ordered In<sub>0.4</sub>Al<sub>0.6</sub>As<sub>0.8</sub>Sb<sub>0.2</sub> (Cm); r2SCAN meta-GGA; volume of the conventional unit cell: 524.0 Å³; number of atoms in the cell: 20
Mo<sub>5</sub>Nb (P4/mmm); MS-PBEl; volume of the conventional unit cell: 95.53 Å³; number of formula units Z: 1
tungsten diarsenide (WAs<sub>2</sub>) (C2/m); r2SCAN+rVV10; volume of the conventional unit cell: 194.8 Å³; number of atoms in the cell: 12; volume per atom: 16.23 Å³
AuInS<sub>2</sub> (Pmn2<sub>1</sub>); r2SCAN+D3(BJ)-ATM; volume of the conventional unit cell: 197.5 Å³; number of atoms in the cell: 8
MoSeTe (P-3m1); MACE-MPA-0+D3(BJ) (machine-learned potential); volume of the conventional unit cell: 134.8 Å³; number of atoms in the cell: 6
PdW<sub>4</sub> (Fmmm); MACE-MPA-0 (machine-learned potential); volume of the conventional unit cell (Z = 4): 314.8 Å³
Ag<sub>7</sub>Al (Fm-3m); PET-OMat-S (machine-learned potential); volume of the conventional unit cell (32 atoms): 559.4 Å³
Al<sub>4</sub>HfTi (F-43m); DFT-LDA; volume of the conventional unit cell: 381.1 Å³; number of formula units Z: 4
RbHgGeSe3 (C2/m); r2SCAN+rVV10; volume of the conventional unit cell (Z = 4): 719.3 Å³
Ag<sub>2</sub>Au (P-3m1); revPBE; volume of the conventional unit cell (Z = 1): 55.66 Å³; volume per atom: 18.55 Å³
PtSi<sub>3</sub>Sm (I4mm); SevenNet-l3i5 (machine-learned potential); volume of the conventional unit cell: 179.4 Å³; number of atoms in the cell: 10
lithium molybdate (Li<sub>2</sub>MoO<sub>4</sub>) (C2/c); r2SCAN meta-GGA; volume of the conventional unit cell (28 atoms): 395.6 Å³
BiCuIn<sub>4</sub> (P4/mmm); DFT (PBEsol); volume of the conventional unit cell: 154.4 Å³; number of formula units Z: 1
KHg4InGa4Se6S6 (P1); r2SCAN meta-GGA; volume of the conventional unit cell (22 atoms): 573.8 Å³
BBeF<sub>5</sub> (P31c); r2SCAN meta-GGA; volume of the conventional unit cell: 648.5 Å³; number of formula units Z: 6
HgInPSe (R3m); DFT (PBEsol); volume of the conventional unit cell (hexagonal axes): 322.6 Å³; number of formula units Z: 3; volume per atom: 26.88 Å³
As<sub>2</sub>Cs<sub>5</sub>PSn (P2<sub>1</sub>/c); r2SCAN+rVV10; volume of the conventional unit cell (36 atoms): 1383 Å³
AlKSeTe (Cc); PET-OMat-S (machine-learned potential); volume of the conventional unit cell (16 atoms): 539.8 Å³
AgCl<sub>5</sub>FSnTl (Imm2); DFT (PBEsol); volume of the conventional unit cell: 511.6 Å³; number of formula units Z: 2
Au<sub>4</sub>Cl<sub>3</sub>Cs<sub>8</sub>H (R-3m); r2SCAN+rVV10; volume of the conventional unit cell (hexagonal axes, 48 atoms): 2039 Å³; volume per atom: 42.47 Å³
vanadium(III) chloride (VCl<sub>3</sub>) (R-3); revPBE+D3; volume of the conventional unit cell (hexagonal axes, Z = 6): 515.0 Å³
In3PTe2Se (Pmn21); r2SCAN+rVV10; volume of the conventional unit cell (14 atoms): 436.0 Å³; volume per atom: 31.14 Å³
Al<sub>2</sub>LuPt<sub>2</sub> (P4/nmm); DFT (PBEsol); volume of the conventional unit cell (Z = 2): 175.6 Å³
TiTaNbCo9 (P4mm); DFT (PBE); volume of the conventional unit cell: 141.4 Å³; number of formula units Z: 1; volume per atom: 11.78 Å³